Calculated properties

In2TeSe [P63mc] was studied in r²SCAN+D4, where its unit-cell volume equals 265.2 Å³ and its number of atoms in the cell equals 8.
Within r²SCAN+U, LaMnInO5 [Pbam] is found to have a unit-cell volume (32 atoms) of 414.7 Å³.
Li2CuTaS4 [Pmn21] was studied in r2SCAN meta-GGA, where its unit-cell volume (Z = 2) equals 329.8 Å³.
K2SCl4I2 [I4/m] was studied in r2SCAN meta-GGA, where its unit-cell volume (Z = 2) equals 561.1 Å³.
Within PET-OMAD-S (machine-learned potential), MgCdSSe [Cm] is found to have a unit-cell volume of 607.9 Å³ and a number of formula units Z of 6.
Ca4Al2Sn5 [P2/m] was studied in r2SCAN meta-GGA, where its unit-cell volume equals 310.8 Å³, its number of atoms in the cell equals 11 and its volume per atom equals 28.25 Å³.
CaSnF6 [Fm-3m] was studied in PET-OMat-S (machine-learned potential), where its unit-cell volume equals 621.0 Å³, its number of formula units Z equals 4 and its volume per atom equals 19.41 Å³.
Within r2SCAN meta-GGA, Ni8RuRh2 [C2/m] is found to have a unit-cell volume of 255.2 Å³ and a number of formula units Z of 2.
Within GGA-PBEsol, PbHgSi2P4 [I-4] is found to have a unit-cell volume (16 atoms) of 345.1 Å³.
Within r²SCAN+U, LaNpO4 [R-3m] is found to have a unit-cell volume (hexagonal axes, 18 atoms) of 250.4 Å³ and a volume per atom of 13.91 Å³.
Within r2SCAN meta-GGA, MgCd3O4 [P-43m] is found to have a unit-cell volume (8 atoms) of 120.7 Å³.
AgBiP2Se6 [R-3] was studied in r2SCAN meta-GGA, where its unit-cell volume (hexagonal axes) equals 1630 Å³, its number of formula units Z equals 6 and its volume per atom equals 27.16 Å³.
Within vdW-DF2, Li2HgSnTe4 [I-42m] is found to have a unit-cell volume of 578.9 Å³ and a number of formula units Z of 2.
ScPdZnSn [F-43m] was studied in GGA-PBEsol, where its unit-cell volume equals 278.5 Å³ and its number of atoms in the cell equals 16.
Within r²SCAN+D4, LiBiO2 [Pnma] is found to have a unit-cell volume of 224.2 Å³ and a number of formula units Z of 4.
Within r2SCAN meta-GGA, Ni2PtCuAl2 [P-4m2] is found to have a unit-cell volume of 90.74 Å³ and a number of formula units Z of 1.
Nb2PdAl3 [P63/mmc] was studied in r2SCAN meta-GGA, where its unit-cell volume (Z = 2) equals 186.8 Å³ and its volume per atom equals 15.57 Å³.
D022 vanadium trialuminide was studied in r2SCAN meta-GGA, where its unit-cell volume (Z = 2) equals 115.3 Å³.
BZT (barium zinc tantalum oxide) was studied in r2SCAN meta-GGA, where its unit-cell volume equals 206.1 Å³ and its number of formula units Z equals 1.
Within r2SCAN meta-GGA, Sr2ScCuO6 [Fm-3m] is found to have a unit-cell volume of 482.7 Å³ and a number of atoms in the cell of 40.
BaSnS2 [P21/c] was studied in r2SCAN meta-GGA, where its unit-cell volume equals 474.6 Å³ and its number of formula units Z equals 4.
Ca12IrPb4 [Im-3m] was studied in r2SCAN meta-GGA, where its unit-cell volume equals 1092 Å³, its number of formula units Z equals 2 and its volume per atom equals 32.11 Å³.
Within r2SCAN meta-GGA, AlSiP [P3m1] is found to have a unit-cell volume (6 atoms) of 123.2 Å³ and a volume per atom of 20.54 Å³.
Within HSE06 hybrid DFT, defect chalcopyrite HgAl2Se4 [I-4] is found to have a unit-cell volume of 366.2 Å³, a number of formula units Z of 2 and a volume per atom of 26.16 Å³.